DFT results

* eitelite Na₂Mg(CO₃)₂: PBE+D3 unit-cell volume (hexagonal axes) 347.2 Å³, number of atoms in the cell 33
* thallium potassium indium oxide TlKIn₂O₂ (space group Cm, monoclinic): r2SCAN meta-GGA volume of the unit cell (Z = 2) 271.3 Å³, volume per atom 22.61 Å³